First-principles data

crystal	symmetry	case	method	result
Al₂GaN₃	Cm	-	r2SCAN	elastic tensor component C46 7.4 GPa
ZrTiNb4Cd2	P-4m2	1 + 1 superlattice	r2SCAN+D3(BJ)-ATM	enthalpy of formation 0.11 eV per atom
Y6NiTe5	C2/m	-	r2SCAN+rVV10	mean atomic volume 28.6 Å³/atom
Al₆AgNiTi₄	Imm2	-	r2SCAN	lattice parameter along the a axis 3.899 Å; length of lattice vector b 3.948 Å; lattice constant c 23.96 Å